{"formula": "Ba2SnPbO6", "sg": "Fm-3m", "xc": "r2SCAN", "cell volume V [Å³]": 599.6, "number of formula units Z": 4}
{"formula": "Ag2Te3S", "sg": "Cc", "xc": "r2SCAN+rVV10", "cell volume V [Å³]": 625.9, "number of formula units Z": 4}